{"compound": "intermetallic Y2Mg3Fe2", "space_group": "#65", "method": "r2SCAN", "average atomic basin volume of yttrium from Bader analysis [Å³]": 17.9, "average atomic basin volume of magnesium from Bader analysis [Å³]": 23.6, "average atomic basin volume of iron from Bader analysis [Å³]": 25.6}
{"compound": "C3H9Br2N", "space_group": "#14", "method": "r²SCAN+rVV10", "average atomic basin volume of carbon from Bader analysis [Å³]": 9.0, "average atomic basin volume of hydrogen from Bader analysis [Å³]": 5.6, "average atomic basin volume of nitrogen from Bader analysis [Å³]": 10.8, "average atomic basin volume of bromine from Bader analysis [Å³]": 38.2}
{"compound": "Mg4P6ON12", "space_group": "#217", "method": "r2SCAN", "average atomic basin volume of magnesium from Bader analysis [Å³]": 5.7, "average atomic basin volume of phosphorus from Bader analysis [Å³]": 3.3, "average atomic basin volume of oxygen from Bader analysis [Å³]": 25.8, "average atomic basin volume of nitrogen from Bader analysis [Å³]": 16.4}
{"compound": "intermetallic ScIr6Al5", "space_group": "#71", "method": "r2SCAN", "average atomic basin volume of scandium from Bader analysis [Å³]": 8.5, "average atomic basin volume of iridium from Bader analysis [Å³]": 22.7, "average atomic basin volume of aluminum from Bader analysis [Å³]": 4.4}
{"compound": "NiGeP", "space_group": "Pmn21", "method": "r2SCAN", "average atomic basin volume of nickel from Bader analysis [Å³]": 11.3, "average atomic basin volume of germanium from Bader analysis [Å³]": 15.7, "average atomic basin volume of phosphorus from Bader analysis [Å³]": 16.2}
{"compound": "TlAgZrCl6", "space_group": "P-31c", "method": "r²SCAN+rVV10", "average atomic basin volume of thallium from Bader analysis [Å³]": 32.2, "average atomic basin volume of silver from Bader analysis [Å³]": 19.8, "average atomic basin volume of zirconium from Bader analysis [Å³]": 11.7, "average atomic basin volume of chlorine from Bader analysis [Å³]": 32.2}
{"compound": "AgSbS3", "space_group": "#148", "method": "r²SCAN+rVV10", "average atomic basin volume of silver from Bader analysis [Å³]": 20.2, "average atomic basin volume of antimony from Bader analysis [Å³]": 15.4, "average atomic basin volume of sulfur from Bader analysis [Å³]": 24.6}
{"compound": "La5YS6", "space_group": "C2/m", "method": "r2SCAN", "average atomic basin volume of lanthanum from Bader analysis [Å³]": 22.7, "average atomic basin volume of yttrium from Bader analysis [Å³]": 15.8, "average atomic basin volume of sulfur from Bader analysis [Å³]": 28.0}
{"compound": "NaAlH3 (sodium aluminum hydride)", "space_group": "#44", "method": "r2SCAN", "average atomic basin volume of sodium from Bader analysis [Å³]": 10.2, "average atomic basin volume of aluminum from Bader analysis [Å³]": 9.4, "average atomic basin volume of hydrogen from Bader analysis [Å³]": 15.7}
{"compound": "Y5Sb3", "space_group": "P63/mcm", "method": "r²SCAN+rVV10", "average atomic basin volume of yttrium from Bader analysis [Å³]": 20.0, "average atomic basin volume of antimony from Bader analysis [Å³]": 39.5}
{"compound": "intermetallic CoRuRh6", "space_group": "#123", "method": "r2SCAN", "average atomic basin volume of cobalt from Bader analysis [Å³]": 10.3, "average atomic basin volume of ruthenium from Bader analysis [Å³]": 13.3, "average atomic basin volume of rhodium from Bader analysis [Å³]": 14.0}
{"compound": "RbSn4S8 (rubidium tin sulfide)", "space_group": "#12", "method": "r²SCAN+rVV10", "average atomic basin volume of rubidium from Bader analysis [Å³]": 28.9, "average atomic basin volume of tin from Bader analysis [Å³]": 14.9, "average atomic basin volume of sulfur from Bader analysis [Å³]": 30.2}
{"compound": "ordered Ba0.5Ca2.5Ag", "space_group": "#71", "method": "r2SCAN", "average atomic basin volume of barium from Bader analysis [Å³]": 39.6, "average atomic basin volume of calcium from Bader analysis [Å³]": 24.2, "average atomic basin volume of silver from Bader analysis [Å³]": 61.9}
{"compound": "V2CoRhGe2 (vanadium cobalt rhodium germanide)", "space_group": "#6", "method": "r2SCAN", "average atomic basin volume of vanadium from Bader analysis [Å³]": 10.5, "average atomic basin volume of cobalt from Bader analysis [Å³]": 14.1, "average atomic basin volume of rhodium from Bader analysis [Å³]": 19.3, "average atomic basin volume of germanium from Bader analysis [Å³]": 17.1}
{"compound": "intermetallic VW2Mo2", "space_group": "#12", "method": "r2SCAN", "average atomic basin volume of vanadium from Bader analysis [Å³]": 10.9, "average atomic basin volume of tungsten from Bader analysis [Å³]": 16.8, "average atomic basin volume of molybdenum from Bader analysis [Å³]": 15.9}
{"compound": "C18H18N4O10S2", "space_group": "#2", "method": "r²SCAN+rVV10", "average atomic basin volume of carbon from Bader analysis [Å³]": 10.6, "average atomic basin volume of hydrogen from Bader analysis [Å³]": 4.7, "average atomic basin volume of oxygen from Bader analysis [Å³]": 16.9, "average atomic basin volume of nitrogen from Bader analysis [Å³]": 9.4, "average atomic basin volume of sulfur from Bader analysis [Å³]": 5.0}
{"compound": "RhBr2Cl", "space_group": "#70", "method": "r²SCAN+rVV10", "average atomic basin volume of rhodium from Bader analysis [Å³]": 14.0, "average atomic basin volume of bromine from Bader analysis [Å³]": 29.1, "average atomic basin volume of chlorine from Bader analysis [Å³]": 26.0}
{"compound": "intermetallic Sc2CoCu", "space_group": "#123", "method": "r2SCAN", "average atomic basin volume of scandium from Bader analysis [Å³]": 11.2, "average atomic basin volume of cobalt from Bader analysis [Å³]": 21.6, "average atomic basin volume of copper from Bader analysis [Å³]": 21.4}
{"compound": "WNi4Pd3", "space_group": "I4/mmm", "method": "r2SCAN", "average atomic basin volume of tungsten from Bader analysis [Å³]": 13.6, "average atomic basin volume of nickel from Bader analysis [Å³]": 10.9, "average atomic basin volume of palladium from Bader analysis [Å³]": 14.9}
{"compound": "C7H19CoN12", "space_group": "#2", "method": "r²SCAN+rVV10", "average atomic basin volume of cobalt from Bader analysis [Å³]": 8.0, "average atomic basin volume of carbon from Bader analysis [Å³]": 7.7, "average atomic basin volume of nitrogen from Bader analysis [Å³]": 13.1, "average atomic basin volume of hydrogen from Bader analysis [Å³]": 5.4}
{"compound": "intermetallic ScWMo", "space_group": "#74", "method": "r2SCAN", "average atomic basin volume of scandium from Bader analysis [Å³]": 11.2, "average atomic basin volume of tungsten from Bader analysis [Å³]": 22.8, "average atomic basin volume of molybdenum from Bader analysis [Å³]": 20.7}
{"compound": "intermetallic Pd2Pt2Cu", "space_group": "#166", "method": "r2SCAN", "average atomic basin volume of palladium from Bader analysis [Å³]": 14.8, "average atomic basin volume of platinum from Bader analysis [Å³]": 16.4, "average atomic basin volume of copper from Bader analysis [Å³]": 10.8}
{"compound": "Fe3Al", "space_group": "Pm-3n", "method": "r2SCAN", "average atomic basin volume of iron from Bader analysis [Å³]": 13.8, "average atomic basin volume of aluminum from Bader analysis [Å³]": 7.7}
{"compound": "Cu(SO2)2(PF6)2", "space_group": "#43", "method": "r2SCAN", "average atomic basin volume of copper from Bader analysis [Å³]": 9.3, "average atomic basin volume of phosphorus from Bader analysis [Å³]": 2.2, "average atomic basin volume of sulfur from Bader analysis [Å³]": 14.7, "average atomic basin volume of oxygen from Bader analysis [Å³]": 16.8, "average atomic basin volume of fluorine from Bader analysis [Å³]": 14.0}